First-principles data

AM05 run on Sn2CaPbO6 in P4/mmm finished: energy of formation = -1.75 eV/atom
r²SCAN run on Ru2As3 in C2/m finished: energy of formation = -0.31 eV/atom
r2SCAN+rVV10 run on Ga2BaBr8 in P2/c finished: energy of formation = -1.39 eV/atom
r2SCAN+rVV10 run on CuPt2Ba6Br3 in C2/m finished: energy of formation = -1.26 eV/atom
r2SCAN+rVV10 run on C2H4CdN8O2 in P-1 finished: energy of formation = -0.23 eV/atom
r²SCAN run on Zn2Rh2Mo in Cmmm finished: energy of formation = -0.26 eV/atom
r²SCAN run on Zn2LiF5 in Cmcm finished: energy of formation = -2.70 eV/atom
r²SCAN run on Al5Pd4Sr2 in Pnma finished: energy of formation = -0.77 eV/atom
r²SCAN run on calcite-type ScBO3 finished: energy of formation = -3.27 eV/atom
r²SCAN run on MgP8N14 in Cmcm finished: energy of formation = -0.59 eV/atom
r²SCAN run on KNOF2 in Pnma finished: energy of formation = -1.46 eV/atom
r²SCAN run on Pd3Co in I4/mmm finished: energy of formation = 0.01 eV/atom
PET-OMAD-S+D3(BJ) (machine-learned potential) run on Ba4P2ClBr in P2/m finished: energy of formation = -1.70 eV/atom
vdW-DF3-opt1 run on PbPtMgLi in F-43m finished: energy of formation = -0.50 eV/atom
HSE06 run on ordered MnRhCoAl0.5Ga0.5 in P-4m2, superlattice period 1 + 1 (remark: doubtful: it includes the strain energy of another functional's geometry) finished: energy of formation = -0.57 eV/atom
r²SCAN run on Al6Ti7 in R-3m finished: energy of formation = -0.35 eV/atom